Calculated properties

Compound; Space group; System; Theory; Remark; Result; lab value
rhombohedral ZnGeN2; #160; -; PBEsol; -; bulk modulus 163 GPa; -
In0.3125Al0.6875As0.125P0.875/GaP0.625Sb0.375 on GaAs(001); -; -; HSE06+SOC; -; "electron barrier from the first layer into the second 0.348 eV; hole barrier from the first layer into the second -1.026 eV; computed first layer's gap 2.061 eV; computed second layer's gap 1.383 eV"; -
cubic SrMgTl2; #225; -; r²SCAN; -; "density 7.637 g/cm³; mean distance to the nearest neighbour 3.325 Å; lattice constant a 7.679 Å; mean distance from the Tl site to its 8 nearest neighbours 3.325 Å"; -
rhombohedral Ba3CaPdO6; #167; at 300 K; r²SCAN; -; "frequency below which heat is carried (50%) 55 cm-1; frequency below which heat is carried (90%) 185 cm-1"; -
Mg6RhGa2; P-62m; -; r²SCAN; -; "interband ε2 (0.5 eV) 103; interband ε2 (0.75 eV) 81; interband ε2 (1 eV) 55; interband ε2 (1.25 eV) 29; interband ε2 (1.5 eV) 29; interband ε2 (2 eV) 25"; -
MgY3N; Pm-3m; -; TM; -; formation energy -0.8 eV per atom; -
largely disordered Al3Zr gate on HfO2, interfacial oxygen 2 nm⁻²; -; -; r²SCAN; a learned potential made the glass; "work function of the parted electrode 4.268 eV; unrelaxed work of separation 2.429 J/m²"; -
monoclinic Rb2KYbF6; #14; -; r²SCAN; -; "field gradient Vzz (Rb) -2.55 ×10²¹ V/m²; field gradient's asymmetry (Rb) 0.20; quadrupole coupling size (Rb) 8.24 MHz; highest NQR line (Rb) 4.15 MHz; field gradient Vzz (K) -0.53 ×10²¹ V/m²; field gradient's asymmetry (K) 0.40"; -
tetragonal Pb2TiNbO6; #123; -; r²SCAN; -; volume 13 Å³ per atom; -
D8m W5Si3; -; neutral V_Si defect, site 4a at 0 0 0.25, Si-rich; r²SCAN; -; formation energy 1.7 eV; -
tetragonal Hf3Pd4Al; #123; -; r²SCAN; -; computed band gap 0.0 eV; -
monoclinic CaB2S4; #9; -; r²SCAN; -; volume 19 Å³ per atom; -
Heusler DyPd2In; -; -; r²SCAN; -; "electrons per atom (filled shells, Dy 5d) 2.0; band centre from the Fermi level (filled shells, Dy 5d) -2.83 eV; electrons per atom (filled shells, Pd 4d) 9.3; band centre from the Fermi level (filled shells, Pd 4d) -3.20 eV; electrons per atom (filled shells, In 5s) 1.1; band centre from the Fermi level (filled shells, In 5s) -6.01 eV"; -
monoclinic BaGa4Se7; #7; -; HSE06; -; formation energy -1.0 eV per atom; -
hexagonal UNiGa; #189; -; r²SCAN; -; states at the Fermi level 0.51 per eV per atom; -
monoclinic Ca3(AsO4)2; #15; (1 0 0) facet; r²SCAN; -; surface energy 0.7 J/m²; -
WTe2/PtTeSe bilayer; -; -; r2SCAN+rVV10; -; "binding energy 16.89 meV/Å²; spacing 3.581 Å; interface dipole -0.344 eV"; -
orthorhombic Al2O3; #62; temperature: 300, grain: 20; Boltzmann equation in the hybrid HSE06; -; "mean lattice thermal conductivity at 300 K by the Boltzmann equation in HSE06 31.55 W/(m K); lattice thermal conductivity in its worst direction at 300 K by the Boltzmann equation in HSE06 21.83 W/(m K); ratio of the best direction's lattice thermal conductivity to the worst's at 300 K by the Boltzmann equation in HSE06 2.02; mean width of the phonons, as a share of their frequency, at 300 K by the Boltzmann equation in HSE06 0.74 %; share of the lattice thermal conductivity that is tunnelling between modes at 300 K by the Boltzmann equation in HSE06 1.95 %; mean lattice thermal conductivity in HSE06 at 300 K in grains of 20 nm 11.2 W/(m K)"; Al2O3 (phase not stated): thermal conductivity 36 W/(m K) (alumina)
monoclinic Ca5Pd2; #15; -; r²SCAN; -; "shear modulus 15.0 GPa; Young's modulus 38.9 GPa; Poisson ratio 0.30; density 3.26 g/cm³; hydrostatic bulk modulus 31.6 GPa; universal anisotropy index 0.40"; -
hexagonal Zr2Sn; #194; -; PBEsol; -; bulk modulus 117 GPa; -
TaRh2Zn; I4/mmm; -; r²SCAN; -; "field gradient Vzz (Ta) -0.28 ×10²¹ V/m²; field gradient's asymmetry (Ta) 0.00; quadrupole coupling size (Ta) 21.1 MHz; highest NQR line (Ta) 4.52 MHz; field gradient Vzz (Rh) -0.40 ×10²¹ V/m²; field gradient's asymmetry (Rh) 0.00"; -
orthorhombic Cs4Mg3H10; #64; Ba_Cs defect, site 8f at 0 0.05 0.36, in equilibrium with the phases into which the crystal would decompose; r2SCAN with HSE06 band edges; further charges may be stable; formation energy with Fermi level at valence band top (charge +1) -2.56 eV; -
MoSi2-type Zr2Pd; I4/mmm; (101) surface, ending in Zr over Zr; r²SCAN; -; work function 3.5 eV; -
orthorhombic ordered CoSb0.5As0.5; #51; -; r²SCAN; -; "states at the Fermi level per eV per atom of its element (Co 3d) 0.65; states at the Fermi level per eV per atom of its element (Sb 5s) 0.021; states at the Fermi level per eV per atom of its element (Sb 5p) 0.23; states at the Fermi level per eV per atom of its element (As 4s) 0.022; states at the Fermi level per eV per atom of its element (As 4p) 0.25"; -
rhombohedral ScRe2C2; #166; -; r²SCAN; -; formation energy -0.2 eV per atom; -
monoclinic Li2HPO3·H2O; #14; -; r2SCAN+rVV10; -; "shear modulus 19.9 GPa; Young's modulus 50.2 GPa; Poisson ratio 0.26; density 2.00 g/cm³; hydrostatic bulk modulus 29.7 GPa; universal anisotropy index 1.5"; -
monoclinic BaAsN; #12; -; r2SCAN+rVV10; -; states at the Fermi level 0.49 per eV per atom; -
rhombohedral ThHfCo2H6; #166; -; r²SCAN; -; "colour CIELAB (L*) 68; colour CIELAB (a*) -2; colour CIELAB (b*) 0.00; colour CIELAB (C*) 2"; -
orthorhombic Sr2SnTe4; #40; -; r2SCAN+rVV10; -; "shear modulus 12.6 GPa; Young's modulus 32.3 GPa; Poisson ratio 0.28; density 5.17 g/cm³; hydrostatic bulk modulus 23.8 GPa; universal anisotropy index 0.22"; -
La2NiAu2; C2/m; (010) surface, 8.0 Å film; PBEsol; -; surface energy 1.2 J/m²; -
monoclinic BaGa2Si2O8; #15; Al_Si defect, site 8f at 0.14 0.07 0.9; r2SCAN with HSE06 band edges; further charges may be stable; "transition level above valence band (+2/0) 0.78 eV; transition level below conduction band (+2/0) 5.22 eV; transition level above valence band (0/-1) 1.30 eV; transition level below conduction band (0/-1) 4.70 eV"; -
tetragonal ZrTaN; #129; -; PBEsol; -; volume 14 Å³ per atom; -